Simulation summary

Task: estimate the PBEsol result for Zr3Ir2CuAl3 in P-62m.
Answer: lowest ω_opt(Γ) (< 0 if imaginary) 113.9 1/cm

Q: What does HSE06 + spin-orbit coupling give for holes in BaSr2Bi2 in P-3m1?
A: The Seebeck coefficient at 600 K and a carrier concentration of 1e+18 cm⁻³ is 570 uV/K, the Seebeck coefficient at 600 K and a carrier concentration of 1e+19 cm⁻³ is 374 uV/K, the Seebeck coefficient at 600 K and a carrier concentration of 1e+20 cm⁻³ is 197 uV/K and the Seebeck coefficient at 600 K and a carrier concentration of 1e+21 cm⁻³ is 88 uV/K.